Computed values

When BaGeO₂(SO₄) (space group P2₁/c, #14) is calculated with r²SCAN, the density is 4.26 g/cm³, the energy above competing phases is 77 meV/atom and the cohesive energy is 5.04 eV/atom. When valence-band holes in Ca₃BiP (space group Pnma, #62) is calculated with r2SCAN with spin–orbit coupling (remark: The undoped crystal's own electrons and holes change the coefficient by 10 μV/K or more up to 10¹⁸ per cm³ at 900 K, and the second set's often at heavier doping and lower temperature too. Those values hang on the gap, and on giving electrons and holes the same relaxation time. r2SCAN usually makes a gap too narrow), the highest power factor over relaxation time (with a coefficient of at least 100 microvolt per K, 300 K) is 3.7 ×10¹⁰ W/(m K² s). We ran r²SCAN on TcO2 (space group P21/c) and found that its electron mass (along c) is 1.6 m_e, its electron mass (along b) is 2.0 m_e and its electron mass (normal to the bc plane) is 8.2 m_e. We ran HSE on Cs₂AgCl₇ (space group I4/mmm, #139) (uniaxially strained by +2.4% along [001], zero transverse strain) and found that its calculated band gap is 1.87 eV. We ran r²SCAN on MoFeNiRh (space group I4̄m2, #119) and found that its unscreened plasma energy of free electrons is 4.51 eV, its least unscreened plasma energy over polarisations is 4.11 eV, its lowest plasmon is 13.68 eV, its sunlight absorbed by an opaque piece is 36 %, its daylight through a 10 nm film is 11 % and its width of hyperbolic range is 0.00 eV. When Co₇NiSi₁₆ (space group Fm3̄m, #225) is calculated with r²SCAN, the resistivity rise at 300 K is 0.42 % per K, the resistivity at 77 K is 0.76 μΩ cm, the current weighted mean free path at 300 K is 13 nm, the Drude lifetime at 300 K is 15 fs, the electronic thermal conductivity by Wiedemann Franz at 300 K is 79 W/(m K) and the plasma energy is 5.9 eV. We ran r²SCAN on Gd₂H₄S (space group R3̄m, #166) and found that its electron mass (in the ab plane) is 1.9 m_e and its electron mass (along c) is 0.66 m_e. When Mg₂Au₄ZnSn (space group R3̄m, #166) is calculated with r²SCAN, the mean Bader charge (Mg) is 1.64 e, the mean Bader charge (Au) is -1.06 e, the mean Bader charge (Zn) is 0.57 e and the mean Bader charge (Sn) is 0.40 e. When Na₆ZnS₄ (space group P6₃mc, #186) (at 300 kelvin) is calculated with r²SCAN, the lattice thermal conductivity within one 100 nm grain (a) is 1.3 W/(m K), the lattice thermal conductivity within one 100 nm grain (b) is 1.3 W/(m K) and the lattice thermal conductivity within one 100 nm grain (c) is 1.4 W/(m K). When SrBiMn₂O₆ (space group I4mm, #107) is calculated with r2SCAN+U, the electrons per atom (filled shells, O 2p) is 5.1 and the band centre from the Fermi level (filled shells, O 2p) is -3.48 eV. We ran r2SCAN+rVV10 with HSE06 band edges on La on Ba's site in Ba2TiS4 (space group P21/m) (site 2e at 0.21 0.25 0.04) (remark: further charges may be stable) and found that its emission width at 300 K (hole capture at charge 0) is 0.39 eV. We ran r²SCAN on Ba₃Pb₂Si₂ (space group Immm, #71) (constrained to the Ba₃Ge₂Si₂ lattice) and found that its mean distance to the nearest neighbour is 2.869 Å and its mean distance from the Pb site to its 2 nearest neighbours is 2.623 Å.